Calculations on intermetallic BaPtZnIn in R3m, rhombohedral with DFT (r2SCAN) yield a conventional cell volume (hexagonal axes) of 319.9 Å³ and a number of formula units Z of 3. With DFT-PBEsol, we obtain for In2AlAs2Sb in P3m1 a unit-cell volume of 170.4 Å³, a number of formula units Z of 1 and a volume per atom of 28.40 Å³. Calculations on intermetallic CaPd6Pb in Fm-3m, cubic with DFT-PBEsol yield a cell volume V (Z = 4) of 525.8 Å³ and a volume per atom of 16.43 Å³. With DFT-PBE, we obtain for GeO4Si in P2_1/c, monoclinic a cell volume V of 106.4 Å³ and a number of formula units Z of 2.